Crystal; Symmetry; Method; Calculated minimum direct band gap [eV]
CsSbZn; P63/mmc, #194; HSE06 hybrid DFT; 1.23